According to HSEsol, Zr₆C₅ (space group C2/m, No. 12) (at the lattice parameters of Ti₆C₅) has a DOS near EF (about ±0.4 eV) of 0.173 states/eV per atom.